DFT results

Task: estimate the DFT (r2SCAN) result for orthorhombic MoPdPt (space group #47).
Answer: reflectivity at 450 nm 66 %, reflectivity at 550 nm 62 %, reflectivity at 633 nm 59 % and reflectivity at 650 nm 60 %